{"compound": "calcium nickel germanide CaNiGe", "space_group": "C2/m, monoclinic", "method": "r2SCAN", "mean Bader charge (Ca) [e]": 1.39, "mean Bader charge (Ni) [e]": -0.61, "mean Bader charge (Ge) [e]": -0.78}
{"compound": "TiO2(101) (I4_1/amd) covered by cubic Au(111)", "method": "r2SCAN+rVV10", "remark": "this method failed a lab check: work of separation", "work of separation [J/m²]": 0.58}
{"compound": "SrCaPt3Zn intermetallic", "space_group": "R3m, rhombohedral", "method": "PBEsol", "lowest optical phonon at the zone centre (negative if imaginary) [cm⁻¹]": 75.56}
{"compound": "Sc3Se2S2", "space_group": "R-3m, rhombohedral", "method": "r2SCAN", "formation energy [eV/atom]": -2.00}